First-principles data

r2SCAN meta-GGA run on Y3RhB7 (Cmcm, No. 63) finished: unscreened free-carrier plasma energy ħω_p = 2.22 eV, lowest bare plasma energy over all polarisations = 1.85 eV, lowest bulk plasmon energy = 18.30 eV, solar absorptivity of the opaque material = 55 %, VLT (10 nm film) = 33 %, hyperbolic window width = 0.00 eV
LAK run on vacancy-ordered double perovskite Rb2SeBr6 (Fm-3m, No. 225), +1.2% strain applied along the [111] axis (remark: doubtful) finished: CBM effective mass = 0.42 m₀
r²SCAN with HSE06 band edges run on monoclinic lithium boronitride, vacancy on the nitrogen sublattice (V_N), Wyckoff 4e, x = 0.49, y = 0.2, z = 0.13 (remark: further charges may be stable) finished: zero-phonon line for hole capture in charge state 0 = 3.52 eV, Franck–Condon shift for hole capture at charge 0 = 0.99 eV, avg. phonon energy (h⁺ capture at q = 0) = 79 meV, Huang–Rhys factor (lower bound) for hole capture in the 0 charge state = 12.5, classical barrier for nonradiative hole capture in charge state 0 = 1.62 eV, Eem (radiative h⁺ capture, initial charge 0) = 2.53 eV
r2SCAN meta-GGA run on La4CoGe2 (P2_1/m, No. 11) finished: cell volume per atom = 27.3 Å³/atom
r²SCAN+U+rVV10 run on Rb2CoBr4 (Pnma) finished: E above hull = 0.0 meV/atom, density = 3.83 g/cm^3
r2SCAN meta-GGA run on BaLaPd2 (P2_1/m, No. 11) finished: compression modulus = 45 GPa
r²SCAN+rVV10 run on As28Sb6Te52Se14 glass (at.%) (remark: a learned potential made the glass; its conductivities tend to be high) finished: Cahill–Pohl κ_min at 300 K = 0.23 W/(m·K), κ_min (Cahill-Pohl, high-T limit) = 0.24 W/(m·K), longitudinal acoustic (LA) sound velocity vLA = 2.15 km s⁻¹, transverse sound velocity vt = 1.13 km s⁻¹
r²SCAN+U+rVV10 run on Tl2CuCdCl6 (I4/m, No. 87) finished: Cu-site μ_spin magnitude (incl. SOC) = 0.58 μB
r2SCAN meta-GGA run on Ca4SbCl5 (Immm) finished: lowest ω_opt(Γ) (< 0 if imaginary) = 45.60 1/cm, orientationally averaged electronic relative permittivity εr,∞ = 3.877, direction-averaged n(0) = 1.969
r²SCAN+rVV10 run on Cu2AuF8 (P-1, No. 2) finished: C44 = 9.3 GPa, C55 = 26.6 GPa, C66 = 7.8 GPa, C14 = -1.5 GPa, C15 = -11.9 GPa, C16 = 4.2 GPa
r2SCAN meta-GGA run on Ca2PtZn (Amm2) finished: DOS at the Fermi level = 0.51 per eV per atom
r²SCAN+U run on K2NaPuF8 (I4/mmm, No. 139) finished: Pu-site μ_spin magnitude (incl. SOC) = 2.63 μB, total spin magnetic moment with spin-orbit coupling = 2.86 μB per formula unit
r2SCAN meta-GGA run on NiBiAs (Pmn21) finished: unscreened plasma frequency = 4.98 eV, RMS Fermi velocity = 6.36 ×10⁵ m/s, ρ0 × λ = 13.3 ×10⁻¹⁶ Ω m², ħω_p,min = 4.60 eV, highest plasma frequency ωp in any direction = 5.45 eV, ρλ product along the best axis = 11.3 ×10⁻¹⁶ Ω m²
r2SCAN meta-GGA run on NbFeB (P-62m, No. 189) finished: compression modulus = 238 GPa
the study of a defect (r²SCAN+rVV10, against HSE06's band edges) run on SrBiS2F (P4/nmm, No. 129), hydrogen at an interstitial site (H_i) finished: mid-gap defect formation energy in the most favourable chemical-potential limit = 0.34 eV
HSE06 hybrid DFT run on B3 beryllium telluride finished: minimum same-k energy spacing between the topmost valence band and the next near the valence band maximum in HSE06 = 0.00 eV
DFT (PBEsol) run on CaAgGe (P63/mmc) (remark: without LO-TO splitting) finished: highest phonon wavenumber at q = 0 (without LO–TO splitting) = 219 1/cm
r2SCAN meta-GGA run on Sc6Sb3AsSe2 (C2/m, No. 12) finished: average Bader volume per Sc atom = 11.8 Å³, average Bader volume per Sb atom = 36.6 Å³, average Bader volume per As atom = 31.9 Å³, average Bader volume per Se atom = 30.9 Å³
HSE06 + spin-orbit coupling run on Ba3Ga2HfO8 (P-3m1, No. 164), hole transport finished: thermopower at 600 K for a doping level of 1e+18 cm⁻³ = 786 μV/K, thermopower at 600 K for a doping level of 1e+19 cm⁻³ = 588 μV/K, thermopower at 600 K for a doping level of 1e+20 cm⁻³ = 389 μV/K, thermopower at 600 K for a doping level of 1e+21 cm⁻³ = 192 μV/K
r2SCAN meta-GGA run on Ba2PtZrO6 (Fm-3m) finished: energy offset between the first and second valence bands = 0.00 eV
r²SCAN+U shifted to the HSE06 gap run on MgV8(PO4)12 (P1) finished: refractive index for 589 nm light polarised at an angle of 17° to the b-axis = 2.28, n (λ = 589 nm, E at 23° to c) = 2.32, refractive index at 589 nm for light polarized at 27° to a = 2.49
MEAM (force field) run on Co5Ni7 (C2/m, No. 12) finished: compression modulus = 201 GPa
rev-vdW-DF2 run on α-O (C2/m), at 1.5 GPa finished: lowest ω_opt(Γ) (< 0 if imaginary) = 30.62 1/cm
r2SCAN meta-GGA run on Ag2CdSiO4 (I-4, No. 82), (100) facet finished: surface energy = 0.62 J/m2